First-principles data

harmonic phonons in HSE06 (as a correction to r2SCAN's) gives Li2SiS3 in Cmc21 an rms vibrational amplitude of lithium along a single axis at 298 K with the HSE06 hybrid functional of 0.154 Å and an average vibrational frequency of Li (HSE06) of 312 cm-1.